{"formula": "AcPuO₄(OH)₂", "sg": "P-1", "xc": "r²SCAN+U", "6d-projected electron count per Ac site in the occupied bands": 0.9, "DOS-weighted average of E − E_VBM over occupied Ac 6d states [eV]": -2.46, "5f-projected electron count per Ac site in the occupied bands": 0.3, "DOS-weighted average of E − E_VBM over occupied Ac 5f states [eV]": -1.85, "6d-projected electron count per Pu site in the occupied bands": 1.6, "DOS-weighted average of E − E_VBM over occupied Pu 6d states [eV]": -3.22}
{"formula": "Co5Rh", "sg": "C2/m", "xc": "r²SCAN", "log-log slope of magnetic moment versus volume": 0.45, "bulk modulus [GPa]": 207}
{"formula": "Mg₂TaWO₆", "sg": "R3", "xc": "r²SCAN+U", "cell volume per atom [A^3/atom]": 11.1}
{"formula": "Na2AcIrO6", "sg": "P21/c", "xc": "r²SCAN", "E_above_hull [meV atom⁻¹]": 110, "cohesive energy per atom [eV atom⁻¹]": 4.73, "volumetric mass density [g cm⁻³]": 6.73, "ΔHf (incl. SOC) [eV atom⁻¹]": -1.755}